Computed values

ordered Sc0.25Al0.75N [Cm, #8], Be interstitial by r2SCAN, against HSE06's band edges → defect's donor level, below the conduction-band bottom 0.61 eV, defect's acceptor level, above the valence-band top 4.78 eV, defect's deepest level, from the nearer band edge 1.45 eV
Ge4Se9 [Pca21, #29], In atom occupying a Ge lattice site by r2SCAN+rVV10, against HSE06's band edges → defect's donor level, below the conduction-band bottom 2.14 eV, defect's acceptor level, above the valence-band top 0.71 eV, defect's deepest level, from the nearer band edge 0.71 eV, peak of the defect's emission 1.04 eV, defect's classical barrier to capture 0.53 eV
ordered In0.75Al0.25As [P-43m, #215], Li interstitial by a hydrogen-like model (on r2SCAN+rVV10's band mass) (remark: a hydrogen-like estimate) → defect's donor level, below the conduction-band bottom 0.01 eV, defect's deepest level, from the nearer band edge 0.01 eV
ordered CdTe0.2Se0.8 [P3m1, #156], P interstitial by r2SCAN+rVV10, against HSE06's band edges → defect's donor level, below the conduction-band bottom 0.54 eV, defect's acceptor level, above the valence-band top 0.58 eV, defect's deepest level, from the nearer band edge 0.31 eV
gamma-orthorhombic boron, substitutional Cr atom by r2SCAN, against HSE06's band edges → defect's donor level, below the conduction-band bottom 1.14 eV, defect's deepest level, from the nearer band edge 1.07 eV
aluminum monosulfide [R3m, #160], Fe interstitial by r2SCAN+rVV10, against HSE06's band edges → defect's donor level, below the conduction-band bottom 1.34 eV, defect's acceptor level, above the valence-band top 1.83 eV, defect's deepest level, from the nearer band edge 0.87 eV
MgCdSi2P4 [I-4, #82], Cl interstitial by r2SCAN, against HSE06's band edges → defect's donor level, below the conduction-band bottom 0.58 eV, defect's deepest level, from the nearer band edge 0.58 eV
y-yttrium pyrosilicate, N interstitial by r2SCAN, against HSE06's band edges → defect's donor level, below the conduction-band bottom 5.20 eV, defect's acceptor level, above the valence-band top 3.38 eV, defect's deepest level, from the nearer band edge 3.38 eV
ThPI [R-3m, #166], Te atom occupying an I lattice site by r2SCAN+rVV10, against HSE06's band edges → defect's donor level, below the conduction-band bottom 1.56 eV, defect's acceptor level, above the valence-band top 0.23 eV, defect's deepest level, from the nearer band edge 0.23 eV
AgPS [Pnma, #62], Mg interstitial by r2SCAN, against HSE06's band edges → defect's donor level, below the conduction-band bottom 0.37 eV, defect's deepest level, from the nearer band edge 0.37 eV
Ag2CdSiTeSe3 [Cm, #8], Ni interstitial by r2SCAN+rVV10, against HSE06's band edges → defect's donor level, below the conduction-band bottom 0.88 eV, defect's deepest level, from the nearer band edge 0.33 eV
ordered Cd0.875Zn0.125Te [F-43m, #216], Na interstitial by a hydrogen-like model (on r2SCAN+rVV10's band mass) (remark: a hydrogen-like estimate) → defect's donor level, below the conduction-band bottom 0.01 eV, defect's deepest level, from the nearer band edge 0.01 eV